[DFT (r2SCAN)] gadolinium lutetium oxide GdLuO3 in Pba2 (remark: without scattering by spins): r2SCAN-BTE κl ∥ a at 300 K = 10.08 W/m-K, component of the lattice thermal conductivity tensor along b at 300 K (DFT-r2SCAN, BTE) = 10.05 W/m-K, c-axis lattice thermal conductivity at 300 K from the Boltzmann transport equation with r2SCAN = 10.06 W/m-K, r2SCAN-BTE orientationally averaged lattice thermal conductivity at 300 K in the isotopically pure limit = 10.14 W/m-K, κL along the highest-κ direction at 300 K (r2SCAN, BTE) = 10.08 W/m-K
[DFT (r2SCAN)] hexagonal YGaO3 in P6_3cm: r2SCAN-BTE κl ∥ a at 300 K = 9.55 W/m-K, component of the lattice thermal conductivity tensor along b at 300 K (DFT-r2SCAN, BTE) = 9.55 W/m-K, c-axis lattice thermal conductivity at 300 K from the Boltzmann transport equation with r2SCAN = 14.72 W/m-K, cutoff MFP giving half of the total lattice thermal conductivity at 300 K by the BTE with the r2SCAN meta-GGA = 103.7 nm, r2SCAN-BTE orientationally averaged lattice thermal conductivity at 300 K in the isotopically pure limit = 11.38 W/m-K, four-phonon (4ph) share of scattering among the phonons responsible for heat transport at 300 K from the Peierls–Boltzmann equation in r2SCAN = 3.4 %
[DFT (r2SCAN)] ordered Hf0.875Zr0.125O2 in P1: r2SCAN-BTE κl ∥ a at 300 K = 9.39 W/m-K, component of the lattice thermal conductivity tensor along b at 300 K (DFT-r2SCAN, BTE) = 9.24 W/m-K, c-axis lattice thermal conductivity at 300 K from the Boltzmann transport equation with r2SCAN = 8.27 W/m-K, cutoff MFP giving half of the total lattice thermal conductivity at 300 K by the BTE with the r2SCAN meta-GGA = 62.0 nm, r2SCAN-BTE orientationally averaged lattice thermal conductivity at 300 K in the isotopically pure limit = 9.16 W/m-K, four-phonon (4ph) share of scattering among the phonons responsible for heat transport at 300 K from the Peierls–Boltzmann equation in r2SCAN = 2.5 %
[DFT (r2SCAN)] lutetium indium oxide LuInO3 in P6_3cm: r2SCAN-BTE κl ∥ a at 300 K = 8.76 W/m-K, component of the lattice thermal conductivity tensor along b at 300 K (DFT-r2SCAN, BTE) = 8.76 W/m-K, c-axis lattice thermal conductivity at 300 K from the Boltzmann transport equation with r2SCAN = 10.71 W/m-K, cutoff MFP giving half of the total lattice thermal conductivity at 300 K by the BTE with the r2SCAN meta-GGA = 114.7 nm, r2SCAN-BTE orientationally averaged lattice thermal conductivity at 300 K in the isotopically pure limit = 9.48 W/m-K, four-phonon (4ph) share of scattering among the phonons responsible for heat transport at 300 K from the Peierls–Boltzmann equation in r2SCAN = 4.0 %